AcN (space group P63mc) by r2SCAN+rVV10 -> volume of the conventional unit cell (Z = 2) 98.60 Å³, volume per atom 24.65 Å³
L12 Ni3Sn (space group #221) by r2SCAN+rVV10 -> volume of the conventional unit cell (Z = 1) 49.63 Å³, volume per atom 12.41 Å³